Calculations on K4AmO4 [C2/m] with r²SCAN yield an electron density of states mass of 1.8 m_e, an effective density of conduction states at 300 K of 6e+19 per cm³, a distance to the next conduction band of its spin of 0.54 eV, a distance to the conduction bottom of the other spin of 0.03 eV, a hole mass of 1.2 m_e and a hole density of states mass of 3.2 m_e.